* Ti5Ir (space group Cmmm): PET-OMAD-S (machine-learned potential) formation enthalpy -0.37 eV per atom
* Ag2VO3F (space group P2_1/c, monoclinic): r²SCAN formation enthalpy -1.68 eV per atom